Calculated properties

Hf3TaMn4 [P4/mmm] / r2SCAN / d ln μ/d ln V of the magnetic moment μ 1.08 / K 127 GPa
Ta2Mo2O11 [R-3m] / r²SCAN+rVV10 / energy above the convex hull 16 meV/atom / E$_{coh}$ per atom 6.56 eV/atom / density ρ 5.30 g/cm^3 / heat of formation with spin-orbit effects included -2.559 eV/atom